DFT results

[r2SCAN] Li2B6O9F2 (space group Cc, #9): hole effective mass at 3° from [10−1] = 3.2 m₀, hole eff. mass (29° from bc-plane normal) = 22 m₀
[r2SCAN] CaAg(SO4)2 (space group P-1): elastic modulus c11 = 155 GPa, elastic modulus c12 = 16.7 GPa, elastic modulus c13 = 44.0 GPa, elastic modulus c22 = 55.6 GPa, elastic modulus c23 = 27.6 GPa, elastic modulus c33 = 39.8 GPa